formula & symmetry & method & result \\
\hline
ScMnCuPt & F-43m & HISS & unit-cell volume (Z = 4) 261.3 Å³ \\
Hg4TaCl6 & Ama2, orthorhombic & r²SCAN+rVV10 & unit-cell volume (44 atoms) 1158 Å³ \\
ordered GaSe0.5S0.5 & R3m, rhombohedral & r²SCAN+D3(BJ) & unit-cell volume (hexagonal axes, 12 atoms) 276.8 Å³; volume per atom 23.07 Å³ \\
Mg2Ni2Ta2O9 & P-3c1, trigonal & r²SCAN+U & unit-cell volume (Z = 2) 319.8 Å³; volume per atom 10.66 Å³ \\
D03 FeCo3 & - & r2SCAN meta-GGA & unit-cell volume (Z = 4) 178.9 Å³ \\
Rb2NaScF6 & Fm-3m & DFT (PBEsol) & unit-cell volume (Z = 4) 633.2 Å³ \\
NiGeO3 & R-3, rhombohedral & DFT (PBEsol) & unit-cell volume (hexagonal axes, Z = 6) 287.2 Å³ \\
Cu3In2GaSe6 & C2, monoclinic & r2SCAN meta-GGA & unit-cell volume (48 atoms) 1134 Å³ \\
WMoRuCo & Pmmm & DFT (PBE) & unit-cell volume (Z = 1) 55.85 Å³ \\
Ti2Mg & Cmcm & r2SCAN meta-GGA & unit-cell volume (Z = 4) 221.0 Å³ \\
lutetium monosilicide & Cmcm, orthorhombic & OFR2 & unit-cell volume 156.6 Å³; number of formula units Z 4 \\
BeHg3Te2S2 & Amm2, orthorhombic & DFT (PBEsol) & unit-cell volume (Z = 2) 424.6 Å³ \\
Pb2HgSe2Te & P-3m1 & DFT-LDA & unit-cell volume (6 atoms) 163.4 Å³ \\
cubic KCdF3 & Pm-3m & optB88-vdW & unit-cell volume 86.51 Å³; number of formula units Z 1; volume per atom 17.30 Å³ \\
Sc2SbTe & R-3m, rhombohedral & r2SCAN meta-GGA & unit-cell volume (hexagonal axes, Z = 3) 306.7 Å³ \\
strontium orthogermanate & P21/c, monoclinic & DFT (PBEsol) & unit-cell volume 413.5 Å³; number of atoms in the cell 28 \\
WSSe & Cm, monoclinic & PET-OMat-S+D3(BJ) (machine-learned potential) & unit-cell volume (30 atoms) 564.3 Å³ \\
TiSiC2 & P63mc & DFT (PBE) & unit-cell volume 94.71 Å³; number of atoms in the cell 8; volume per atom 11.84 Å³ \\
Ti2WAl3 & P-3m1 & r2SCAN meta-GGA & unit-cell volume 93.62 Å³; number of atoms in the cell 6; volume per atom 15.60 Å³ \\
HgMg5S3Se3 & P3m1 & PET-OMat-S+D3(BJ) (machine-learned potential) & unit-cell volume 295.5 Å³; number of atoms in the cell 12; volume per atom 24.62 Å³ \\
Cs2CoCl6 & Fm-3m, cubic & DFT (PBEsol) & unit-cell volume 1016 Å³; number of atoms in the cell 36 \\
Cs2BiVO6 & P21/m, monoclinic & r2SCAN meta-GGA & unit-cell volume (20 atoms) 433.4 Å³; volume per atom 21.67 Å³ \\
CuNbO3 & C2/m, monoclinic & r2SCAN meta-GGA & unit-cell volume 550.8 Å³; number of atoms in the cell 40 \\
K4Y3USe8 & R-3m, rhombohedral & r²SCAN+rVV10 & unit-cell volume (hexagonal axes) 1392 Å³; number of formula units Z 3; volume per atom 29.01 Å³ \\